Calculated properties

At the DFT-HSE06 level, trigonal ZnMg2Tl3F9 (P-3m1) shows a calculated energy gap of 5.14 eV. According to TASK, orthorhombic CdHg3S2Se2 (Cmm2) (cell parameters taken from Hg3ZnS2Se2) has a calculated energy gap of 0.60 eV. According to DFT-HSE06, Ge4RuP4 (P1) (+3% biaxial strain in the (001) plane) has a calculated energy gap of 1.78 eV. According to DFT-HSE06, orthorhombic Pd2Ti2SiGe (Pmc2_1) (4/4 SL) has a calculated energy gap of 0.00 eV. According to DFT-r2SCAN, tetragonal In3Sc2Sr (P4/mmm) (cell parameters taken from CaSc2In3) has a calculated energy gap of 0.00 eV. According to DFT-HSE06, In2Sb2Al3As7 (R3m) has a calculated energy gap of 0.00 eV. According to HSEsol, C11b AlCr2 has a calculated energy gap of 0.00 eV. At the SG4 level, La5As4Sb (I4/mmm) (+1.5% biaxial strain in the (001) plane, other dimensions held) shows a calculated energy gap of 0.00 eV. At the HISS level, orthorhombic Ni4PdCo (Cmmm) (remark: doubtful: the cell isn't fully relaxed) shows a calculated energy gap of 0.00 eV. At the DFT-HSE06 level, CoGaAlO4 (P4122) shows a calculated energy gap of 4.04 eV. According to DFT-HSE06, KSrBeCl5 (C2/c) has a calculated energy gap of 6.80 eV. According to DFT-HSE06, monoclinic Co2Ag3Cl8 (C2/m) has a calculated energy gap of 0.00 eV.